DFT results

Formula, Space group, Functional, 400–700 nm absorption cross section per volume of a sphere in water in the small-particle limit [μm²/μm³], 700–1350 nm absorption cross section per volume of a sphere in water in the small-particle limit [μm²/μm³]
AcRh3Sn2, P6/mmm, r2SCAN, 20, 4.6
Ga2MgRh3, P6/mmm, r2SCAN, 22, 4.7
Cu4MgSb, F-43m, r2SCAN, 13, 2.7
CrGaMnPt, F-43m, r2SCAN, 13, 9.0
Al5Co2Hf2Pd, P4/mbm, r2SCAN, 16, 4.2
Mg3P2Pd7, Cmmm, r2SCAN, 19, 4.4
BaPF, Cmcm, r2SCAN, 16, 1.7
BiMg3Y4, R-3m, r2SCAN, 19, 4.6
Co2InNNi, P4/mmm, r2SCAN, 13, 5.9
Tb4RhCd, F-43m, r2SCAN, 15, 5.7
NiRuZr2, P4/mmm, r2SCAN, 13, 5.5
Ga2HfRh3, P-3m1, r2SCAN, 12, 6.0
Ge4Ni4Pr3, Immm, r2SCAN, 20, 7.5
AsB2Ta3, P6_3/mmc, r2SCAN, 11, 4.7
hcp Cd, P6_3/mmc, r2SCAN, 5.2, 3.2
InPt4Sc2Si, Amm2, r2SCAN, 14, 5.0